Formula; Symmetry; Method; Volume [Å³ per atom]
MgIr5B3; Imm2, No. 44; r2SCAN meta-GGA; 13
CdSb2O6; P-31m, No. 162; r2SCAN+rVV10; 13